Calculated properties

formula & symmetry & functional & result \\
\hline
TlLaS$_2$ & R$\bar{3}$m, rhombohedral & r2SCAN with spin–orbit coupling & valence spin splitting 0.00 meV; valence spin splitting coefficient α 0.00 eV Å; conduction spin splitting 0.00 meV; conduction spin splitting coefficient α 0.00 eV Å \\
Ca$_3$YRhO$_6$ & R$\bar{3}$c, rhombohedral & r2SCAN with spin–orbit coupling & valence spin splitting 0.00 meV; valence spin splitting coefficient α 0.00 eV Å; conduction spin splitting 0.00 meV; conduction spin splitting coefficient α 0.00 eV Å \\
Ca$_2$(O$_2$)Cl$_2$ & C2/m, monoclinic & r2SCAN with spin–orbit coupling & valence spin splitting 0.00 meV; valence spin splitting coefficient α 0.00 eV Å; conduction spin splitting 0.00 meV; conduction spin splitting coefficient α 0.00 eV Å \\
RbTlSe3 & Cmc21 & r2SCAN with spin–orbit coupling & valence spin splitting 10 meV; valence spin splitting coefficient α 0.18 eV Å; conduction spin splitting 19 meV \\
K5AgCl6 & C2/m & r2SCAN with spin–orbit coupling & valence spin splitting 0.00 meV; valence spin splitting coefficient α 0.00 eV Å; conduction spin splitting 0.00 meV; conduction spin splitting coefficient α 0.00 eV Å \\
dibarium trisilicate (Ba$_2$Si$_3$O$_8$) & P2$_1$/c, monoclinic & r2SCAN with spin–orbit coupling & valence spin splitting 0.00 meV; valence spin splitting coefficient α 0.00 eV Å; conduction spin splitting 0.00 meV; conduction spin splitting coefficient α 0.00 eV Å \\
C13H12FNO4 & P-1 & r2SCAN with spin–orbit coupling & valence spin splitting 0.00 meV; valence spin splitting coefficient α 0.00 eV Å; conduction spin splitting 0.00 meV; conduction spin splitting coefficient α 0.00 eV Å \\
ZnBeS$_2$ & Cm, monoclinic & r2SCAN with spin–orbit coupling & valence spin splitting 0.00 meV; conduction spin splitting 2 meV \\